{"compound": "LiO₆Si₂V pyroxene", "method": "r2SCANh", "largest atomic moment [μB]": 1.50, "magnetisation [T]": 0.00, "lead of parallel spins over the best other order [meV per magnetic atom]": -17}
{"compound": "tetragonal Ir₂MgO₆", "space_group": "P4₂/mnm", "method": "r2SCAN meta-GGA", "largest atomic moment [μB]": 0.38, "magnetisation [T]": 0.00, "size of the spin polarisation at Fermi level [%]": 0.0, "lead of parallel spins over the best other order [meV per magnetic atom]": -11}
{"compound": "cubic Cd₃MnSe₄", "space_group": "P-43m", "method": "r2SCAN+rVV10", "largest atomic moment [μB]": 4.30, "magnetisation [T]": 0.00, "lead of parallel spins over the best other order [meV per magnetic atom]": -9}
{"compound": "GdCu2In", "space_group": "Fm-3m", "method": "r2SCAN meta-GGA", "largest atomic moment [μB]": 7.08, "magnetisation [T]": 0.00, "size of the spin polarisation at Fermi level [%]": 0.0, "lead of parallel spins over the best other order [meV per magnetic atom]": -15}
{"compound": "TiMnGa", "space_group": "P-62m", "method": "r2SCAN meta-GGA", "largest atomic moment [μB]": 3.31, "magnetisation [T]": 0.54, "size of the spin polarisation at Fermi level [%]": 7, "lead of parallel spins over the best other order [meV per magnetic atom]": 125.6}
{"compound": "tetragonal La₂MnS₅Tl", "space_group": "I4/mcm", "method": "r2SCAN meta-GGA", "largest atomic moment [μB]": 3.59, "magnetisation [T]": 0.21, "size of the spin polarisation at Fermi level [%]": 100, "lead of parallel spins over the best other order [meV per magnetic atom]": 11}
{"compound": "NaCrVF6", "space_group": "P42nm", "method": "GGA-PBE", "largest atomic moment [μB]": 2.72, "magnetisation [T]": 0.61, "size of the spin polarisation at Fermi level [%]": 100, "lead of parallel spins over the best other order [meV per magnetic atom]": 9}
{"compound": "tetragonal Br₄MnRb₂", "space_group": "P4/mmm", "method": "r2SCAN+U", "largest atomic moment [μB]": 4.48, "magnetisation [T]": 0.00, "lead of parallel spins over the best other order [meV per magnetic atom]": -3}